rhombohedral Mg₃Pb₄S₇ [R3̄m], uniaxial [0001] strain of +2.25%, laterally clamped | GGA-PBEsol | frequency of the lowest Γ-point optical mode (negative values denote imaginary frequencies) 30.02 cm⁻¹
monoclinic RbAgZnCl₄ [P2₁/m] | r2SCAN+rVV10 | closest Zn–Cl contact distance 2.23 Å | closest Ag–Cl contact distance 2.56 Å | closest Rb–Cl contact distance 3.21 Å